Computed values

compound	space group	functional	result
Mg2Ag7Sn2	C2/m, monoclinic	DFT-r2SCAN	electric field gradient (EFG) V_zz at magnesium nuclei 1.19 ×10²¹ V/m²; EFG asymmetry parameter η at the Mg site 0.57; magnitude of e²qQ/h at the Mg site 5.75 MHz; highest Mg NQR frequency 1.63 MHz; electric field gradient (EFG) V_zz at tin nuclei 7.08 ×10²¹ V/m²; EFG asymmetry parameter η at the Sn site 0.23
VO	Pmmn	r2SCAN+U	electric field gradient (EFG) V_zz at vanadium nuclei 0.44 ×10²¹ V/m²; EFG asymmetry parameter η at the V site 0.72; magnitude of e²qQ/h at the V site 0.557 MHz; highest V NQR frequency 0.113 MHz; electric field gradient (EFG) V_zz at oxygen nuclei -0.42 ×10²¹ V/m²; EFG asymmetry parameter η at the O site 0.74